DFT results

Crystal  Space group  Method  Electronic DOS at the Fermi energy [per eV per atom]
Ba$_3$Zn$_2$Sn$_2$  C2/m  r2SCAN  0.50
Ni2In2Ga  Immm  r2SCAN  0.40
HfTiNb$_6$  Cmmm  r2SCAN  1.50
TiMnSi$_4$  P2  r2SCAN  0.36
double perovskite Sr$_2$GdIrO$_6$  -  r2SCAN  0.31
Th$_2$CuC$_2$  I4/mmm  r2SCAN  0.46
Cr5Rh  P4/mmm  r2SCAN  0.69
BiAs  Fm$\bar{3}$m  r2SCAN+rVV10  0.038
AcS  Fm$\bar{3}$m  r2SCAN+rVV10  0.53
ScCdSn  Cmmm  r2SCAN  0.43
Mg$_2$MnPd$_9$  P4/mmm  r2SCAN  0.93
NaLi2PuBi2  P-3m1  r2SCAN+rVV10  0.11
TaWIr$_2$  Pmma  r2SCAN  0.58
Fe$_2$Ni$_3$Ir  P2$_1$/m  r2SCAN  0.48
Ni8Si2As  Immm  r2SCAN  0.47
BaScPd$_2$Ga$_2$  P$\bar{3}$m1  r2SCAN  0.70
Ca$_3$Pt$_2$  R$\bar{3}$  r2SCAN  0.38
BaAg$_6$As$_2$  P4/mmm  r2SCAN  0.26
CaIn3Bi2  C2/c  r2SCAN+rVV10  0.32
La$_8$CoNi$_2$Rh  P2/m  r2SCAN  0.78
V$_2$TeSe$_3$  P$\bar{6}$m2  r2SCAN+rVV10  0.11
YbRh2SiP  I4mm  r2SCAN  0.60
MgPd$_2$Au$_8$  Immm  r2SCAN  0.33
Fe$_6$Pd$_5$Pt  Immm  r2SCAN  0.61
CaLa3Au4  I4/mmm  r2SCAN  0.71
Ag$_6$ZnSb  P$\bar{1}$  r2SCAN  0.25
La5Cu2Sb  I4/mcm  r2SCAN  0.96
Y$_4$Rh$_2$Pt  R$\bar{3}$m  r2SCAN  0.45
ScNi$_2$In$_2$  P4/nmm  r2SCAN  0.56
ZrCo$_6$Zn$_6$  Immm  r2SCAN  0.39
ScMgAg$_2$  P4/mmm  r2SCAN  0.54
Ag$_3$BO$_3$  P6$_3$/mmc  r2SCAN+rVV10  0.090